Simulation summary

NdHg (110) [Pm3̄m]/NaI (100) [Fm3̄m] by r2SCAN+rVV10 (remark: this method failed a lab check: work of separation) -> work of separation 0.419 J/m²
K2CuMnCl5 (Cmc21) by r2SCAN+U+rVV10 -> calculated least direct gap 2.22 eV